Computed values

monoclinic KGaP4O12 (C2/m)
functional: DFT-r2SCAN
vibrational entropy (50 K): 25 J/(mol K)
vibrational entropy (100 K): 83 J/(mol K)
vibrational entropy (200 K): 200 J/(mol K)
vibrational entropy (298 K): 301 J/(mol K)
vibrational entropy (600 K): 535 J/(mol K)
vibrational entropy (1000 K): 740 J/(mol K)

Cs2AgInCl6 double perovskite (Fm-3m)
functional: r2SCAN+rVV10
vibrational entropy (50 K): 87 J/(mol K)
vibrational entropy (100 K): 199 J/(mol K)
vibrational entropy (200 K): 348 J/(mol K)
vibrational entropy (298 K): 442 J/(mol K)
vibrational entropy (600 K): 613 J/(mol K)
vibrational entropy (1000 K): 740 J/(mol K)

orthorhombic SrGeO3 (P2_12_12_1)
functional: DFT-r2SCAN
vibrational entropy (50 K): 11.0 J/(mol K)
vibrational entropy (100 K): 35.0 J/(mol K)
vibrational entropy (200 K): 79.5 J/(mol K)
vibrational entropy (298 K): 114.5 J/(mol K)
vibrational entropy (600 K): 189.0 J/(mol K)
vibrational entropy (1000 K): 249.5 J/(mol K)

hexagonal K2Te2 (P-62m)
functional: r2SCAN+rVV10
vibrational entropy (50 K): 45.6 J/(mol K)
vibrational entropy (100 K): 96.8 J/(mol K)
vibrational entropy (200 K): 160.0 J/(mol K)
vibrational entropy (298 K): 198.8 J/(mol K)
vibrational entropy (600 K): 267.6 J/(mol K)
vibrational entropy (1000 K): 318.4 J/(mol K)